Computed values

- K₂Hg₃Sn₂S₈ (Aea2, orthorhombic): r2SCAN+rVV10 formation energy -0.7 eV/atom
- Sc3Pb7 (Cmmm): r2SCAN meta-GGA formation energy -0.3 eV/atom
- Rb₄Cu₃Cl₁₀ (I4/mmm, tetragonal): r2SCAN+rVV10 formation energy -1.5 eV/atom
- Ta₂V₃Ge (R3̄m, rhombohedral): r2SCAN meta-GGA formation energy -0.3 eV/atom
- ZrTi₂Nb₆ (C2/m, monoclinic): r2SCAN meta-GGA formation energy 0.1 eV/atom
- ordered CrMnFeGe₀.₅Si₀.₅ (P4̄m2, tetragonal): r2SCAN meta-GGA formation energy -0.1 eV/atom
- ordered Mg₀.₅Zn₀.₅SiP₂ (I4̄, tetragonal): DFT (PBEsol) formation energy -0.4 eV/atom
- AgCd₂AlSe₄ (I4̄2m, tetragonal): HSE06 hybrid DFT formation energy -0.8 eV/atom
- NiGaAl₂ (Pnma, orthorhombic): r2SCAN meta-GGA formation energy -0.4 eV/atom
- BaAl₂Se₄ (Cccm, orthorhombic): r2SCAN+rVV10 formation energy -1.5 eV/atom
- double perovskite Ca₂CoTaO₆: r2SCAN+U formation energy -2.9 eV/atom
- Fe3As (Pm-3m): MACE-MPA-0 (machine-learned potential) formation energy 0.0 eV/atom